First-principles data

tetragonal Au₂Pb₃Bi in P-4m2 was studied in r²SCAN, where its magnetic moment equals 0.00 μB/formula unit. Within GGA-PBE, TaRuCoTi in P4mm (remark: doubtful; another spin order may be lower) is found to have a magnetic moment of 1.58 μB/formula unit. Within r²SCAN, OsGaCl6 in R-3m (remark: not the ground state) is found to have a magnetic moment of 0.00 μB/formula unit. Within HSE, monoclinic Mg₃Se₂S in Cc is found to have a magnetic moment of 0.00 μB/formula unit. Within r²SCAN, rhombohedral Mg₃₂TeSe₂₅S₆ in R3m is found to have a magnetic moment of 0.00 μB/formula unit. Within r²SCAN, cubic Hf₇VPd₈InSn₇ in F-43m is found to have a magnetic moment of 0.00 μB/formula unit. Within r²SCAN, rhombohedral Cu₉S₅ in R-3m is found to have a magnetic moment of 0.00 μB/formula unit. Within r²SCAN, monoclinic Ti₇Mo₂C₆Sb₂ in C2/m is found to have a magnetic moment of 0.00 μB/formula unit. Within r²SCAN, orthorhombic CsPdTlAs₂ in Imma is found to have a magnetic moment of 0.00 μB/formula unit. chalcopyrite AgAlSe₂ was studied in HSEsol, where its magnetic moment equals 0.00 μB/formula unit. Within r²SCAN, hexagonal Hf₅Sn₃C in P6₃/mcm is found to have a magnetic moment of 0.00 μB/formula unit. tetragonal Hf₂Ir₂Co₂InSn in P-4m2 was studied in r²SCAN (remark: another spin order may be lower), where its magnetic moment equals 3.28 μB/formula unit. Within HSE, monoclinic C₄H₆N₁₀ in P2₁/c is found to have a magnetic moment of 0.00 μB/formula unit. trigonal CoRu₂S₆ in P-3 was studied in r2SCAN+rVV10 (remark: the magnetic order is undecided), where its magnetic moment equals 1.00 μB/formula unit. W4As in P4/nmm was studied in r²SCAN, where its magnetic moment equals 0.00 μB/formula unit. CaLaBi in I4/mmm was studied in r2SCAN+rVV10, where its magnetic moment equals 0.00 μB/formula unit. Within SCAN, rhombohedral Mn₂P₂S₃Se₃ in R3 is found to have a magnetic moment of 0.02 μB/formula unit. CsNaSc2Ir10Ge4 in P4/mmm was studied in r²SCAN, where its magnetic moment equals 0.00 μB/formula unit. Within r2SCAN+U, tetragonal BiFeO₄ in I4₁md is found to have a magnetic moment of 0.00 μB/formula unit. rhombohedral B₆P in R-3m was studied in HSE06+D3, where its magnetic moment equals 0.00 μB/formula unit. orthorhombic BaPtI in Pnma was studied in r2SCAN+rVV10, where its magnetic moment equals 0.00 μB/formula unit. Within GGA-PBEsol, CrPt3 in P63/mmc (remark: other calculations of this phase find no net moment) is found to have a magnetic moment of 2.47 μB/formula unit. Within r²SCAN, rhombohedral AgReF₆ in R-3 is found to have a magnetic moment of 2.0 μB/formula unit. Within GGA-PBE, SrCa4As2Te in I4/mcm is found to have a magnetic moment of 0.00 μB/formula unit. Within r²SCAN, Co2Al3 in P-3m1 (remark: the magnetic order is undecided) is found to have a magnetic moment of 1.03 μB/formula unit. Within rMS-RPBEl, tetragonal Sr₃RuFe₂O₉ in P4/mmm (remark: other calculations of this phase find no net moment) is found to have a magnetic moment of 9.87 μB/formula unit. Gd2Pd2Bi in P4/mbm was studied in r²SCAN, where its magnetic moment equals 0.00 μB/formula unit. Within vdW-DF-cx, Mn3Co3Ge2 in Amm2 (remark: another spin order may be lower) is found to have a magnetic moment of 7.78 μB/formula unit. wurtzite AlP in P63mc was studied in HSE, where its magnetic moment equals 0.00 μB/formula unit. Within r²SCAN, triclinic Li₂Mo₃Se₄ in P1 is found to have a magnetic moment of 0.00 μB/formula unit. Within GGA-PBEsol, orthorhombic FeNi₂ in Cmcm is found to have a magnetic moment of 3.91 μB/formula unit. Within r²SCAN, orthorhombic La₂Ni₃Ge₅ in Ibam is found to have a magnetic moment of 0.00 μB/formula unit.